Calculated properties

InPO<sub>2</sub> (space group R-3m, no. 166); DFT-LDA; unit-cell volume (hexagonal axes, Z = 3): 163.2 Å³; volume per atom: 13.60 Å³
CoAu<sub>3</sub> (space group P4/mmm, no. 123); DFT-LDA (remark: not the ground state); unit-cell volume (Z = 1): 60.32 Å³
Y<sub>3</sub>Pd<sub>12</sub>Sn (space group P4/mmm, no. 123); DFT (r2SCAN); unit-cell volume (16 atoms): 270.2 Å³
CsCoCl<sub>3</sub> (space group P6<sub>3</sub>/mmc, no. 194); DFT (PBE); unit-cell volume: 280.5 Å³; number of atoms in the cell: 10
LuInS<sub>3</sub> (space group Cmc2<sub>1</sub>, no. 36); rev-vdW-DF2; unit-cell volume (Z = 4): 498.0 Å³
Mo<sub>3</sub>InC<sub>2</sub> (space group P6<sub>3</sub>/mmc, no. 194); SOGGA; unit-cell volume: 154.4 Å³; number of formula units Z: 2
VNb<sub>2</sub>TaS<sub>8</sub> (space group Cmmm, no. 65); DFT (PBE); unit-cell volume: 478.7 Å³; number of formula units Z: 2
MoCu (space group Pnma, no. 62); DFT (PBEsol); unit-cell volume: 214.4 Å³; number of atoms in the cell: 16